| Compound | Space group | Functional | Result |
|---|---|---|---|
| CrCoPt2 | P4/mmm | r2SCAN meta-GGA | rms displacement at 298 K (Cr, c) 0.060 Å; rms displacement at 298 K (Cr, perpendicular to c) 0.070 Å; rms displacement at 298 K (Co, c) 0.064 Å; rms displacement at 298 K (Co, perpendicular to c) 0.070 Å; rms displacement at 298 K (Pt, c) 0.067 Å; rms displacement at 298 K (Pt, perpendicular to c) 0.057 Å |
| ABW-type RbAlSiO₄ | - | r2SCAN meta-GGA | rms displacement at 298 K (Rb, a) 0.128 Å; rms displacement at 298 K (Rb, b) 0.159 Å; rms displacement at 298 K (Rb, c) 0.152 Å; rms displacement at 298 K (Al, a) 0.085 Å; rms displacement at 298 K (Al, b) 0.081 Å; rms displacement at 298 K (Al, c) 0.076 Å |
| Ba₂Ni₃O₈ | C2/m | r²SCAN+U | rms displacement at 298 K (Ba, a) 0.084 Å; rms displacement at 298 K (Ba, b) 0.089 Å; rms displacement at 298 K (Ba, c) 0.086 Å; rms displacement at 298 K (Ni, a) 0.075 Å; rms displacement at 298 K (Ni, b) 0.063 Å; rms displacement at 298 K (Ni, c) 0.063 Å |
| MgScInS₄ | Imma | r2SCAN meta-GGA | rms displacement at 298 K (In, a) 0.095 Å; rms displacement at 298 K (In, b) 0.091 Å; rms displacement at 298 K (In, c) 0.093 Å; rms displacement at 298 K (S, a) 0.095 Å; rms displacement at 298 K (S, b) 0.093 Å; rms displacement at 298 K (S, c) 0.095 Å |
| alpha-Fe₂SiO₄ | - | r²SCAN+U | rms displacement at 298 K (O, a) 0.089 Å; rms displacement at 298 K (O, b) 0.089 Å; rms displacement at 298 K (O, c) 0.076 Å |
| Y(CN2)F | Cmcm | r2SCAN meta-GGA | rms displacement at 298 K (N, a) 0.091 Å; rms displacement at 298 K (N, b) 0.076 Å; rms displacement at 298 K (N, c) 0.088 Å; rms displacement at 298 K (F, a) 0.082 Å; rms displacement at 298 K (F, b) 0.096 Å; rms displacement at 298 K (F, c) 0.090 Å |
| Ca₃Al₃NbSi₂O₁₄ | P321 | r2SCAN meta-GGA | rms displacement at 298 K (Si, c) 0.069 Å; rms displacement at 298 K (Si, perpendicular to c) 0.074 Å; rms displacement at 298 K (O, c) 0.086 Å; rms displacement at 298 K (O, perpendicular to c) 0.097 Å |
| wadsleyite-type Zn₂SiO₄ | - | r2SCAN meta-GGA | rms displacement at 298 K (Zn, a) 0.075 Å; rms displacement at 298 K (Zn, b) 0.073 Å; rms displacement at 298 K (Zn, c) 0.084 Å; rms displacement at 298 K (Si, a) 0.058 Å; rms displacement at 298 K (Si, b) 0.058 Å; rms displacement at 298 K (Si, c) 0.060 Å |
| CrZrSnO₆ | P4₂nm | r²SCAN+U | rms displacement at 298 K (O, c) 0.070 Å; rms displacement at 298 K (O, perpendicular to c) 0.078 Å |
| CoNi₂ | Immm | r2SCAN meta-GGA | rms displacement at 298 K (Co, a) 0.065 Å; rms displacement at 298 K (Co, b) 0.061 Å; rms displacement at 298 K (Co, c) 0.064 Å; rms displacement at 298 K (Ni, a) 0.064 Å; rms displacement at 298 K (Ni, b) 0.065 Å; rms displacement at 298 K (Ni, c) 0.063 Å |
| C₂H₁₀CdCl₄N₂ | P2₁/c | r²SCAN+rVV10 | rms displacement at 298 K (Cl, a) 0.161 Å; rms displacement at 298 K (Cl, b) 0.167 Å; rms displacement at 298 K (Cl, c) 0.168 Å |
| BaPr₂MnS₅ | I4/mcm | r2SCAN meta-GGA | rms displacement at 298 K (Ba, c) 0.122 Å; rms displacement at 298 K (Ba, perpendicular to c) 0.111 Å; rms displacement at 298 K (Pr, c) 0.094 Å; rms displacement at 298 K (Pr, perpendicular to c) 0.085 Å; rms displacement at 298 K (Mn, c) 0.079 Å; rms displacement at 298 K (Mn, perpendicular to c) 0.101 Å |
| Ba2ZnBiAs | P21/m | r²SCAN+rVV10 | rms displacement at 298 K (Bi, a) 0.127 Å; rms displacement at 298 K (Bi, b) 0.103 Å; rms displacement at 298 K (Bi, c) 0.132 Å; rms displacement at 298 K (As, a) 0.122 Å; rms displacement at 298 K (As, b) 0.109 Å; rms displacement at 298 K (As, c) 0.124 Å |
| MgMnInO4 | P4122 | r²SCAN+U | rms displacement at 298 K (O, c) 0.079 Å; rms displacement at 298 K (O, perpendicular to c) 0.073 Å |
| Ga₄SnO₇ | Pmn2₁ | r2SCAN meta-GGA | rms displacement at 298 K (O, a) 0.107 Å; rms displacement at 298 K (O, b) 0.114 Å; rms displacement at 298 K (O, c) 0.114 Å |
| ScSbS₃ | P2₁/m | r²SCAN+rVV10 | rms displacement at 298 K (S, a) 0.098 Å; rms displacement at 298 K (S, b) 0.096 Å; rms displacement at 298 K (S, c) 0.106 Å |